First-principles data

formula, symmetry, functional, result
KCrSn2Br8, P-1, r²SCAN+U+rVV10, magnetic moment 3.0 μB/formula unit
Ra3As2S8, R-3c, r²SCAN+rVV10, net moment per formula unit 0.00 μB